{"formula": "GaTeCl", "sg": "Pbca", "xc": "HSE06+D3", "energy of formation [eV/atom]": -0.81}
{"formula": "BaGe4O9", "sg": "P321", "case": "substitutional arsenic impurity at the germanium site, at (x, y, z) = (0.15, 0.66, 0.59), Wyckoff 6g", "xc": "HSE", "remark": "The perfect crystal gains by a distortion that a defect or a carrier set off in another calculation, so it is probably unstable at 0 K, and these numbers are for the undistorted form", "transition level above valence band (+1/-1) [eV]": 3.84, "transition level below conduction band (+1/-1) [eV]": 1.42}
{"formula": "Sr3Nb2O8", "sg": "R-3m", "xc": "HSE", "volume [Å³/atom]": 15.8}
{"formula": "K(110) on HfO2(101) (tetragonal zirconia structure)", "xc": "r2SCAN+rVV10 with HSE06 band edges", "electron barrier [eV]": 0.867}
{"formula": "CuLuO2", "sg": "P63/mmc", "xc": "WC", "calculated band gap [eV]": 2.41}
{"formula": "SnMnZnO4", "sg": "Imma", "xc": "r2SCAN+U", "electron density of states mass [m_e]": 0.27, "effective density of conduction states at 300 K [per cm³]": 3.5e+18, "distance to the next conduction band of its spin [eV]": 2.60, "hole mass [m_e]": 2.4, "hole density of states mass [m_e]": 6.0, "effective density of valence states at 300 K [per cm³]": 3.7e+20}
{"formula": "SnMn2ZnO6", "sg": "R3", "xc": "r2SCAN+U", "net moment [μB/atom]": 0.80}
{"formula": "melt-quenched amorphous Se0.45Si0.31As0.24", "xc": "r2SCAN+rVV10", "remark": "a learned potential made the glass; this method failed its lab check; its conductivities tend to be low", "Allen-Feldman thermal conductivity at 300 K [W/(m K)]": 0.170, "thermal diffusivity at 300 K [mm²/s]": 0.132}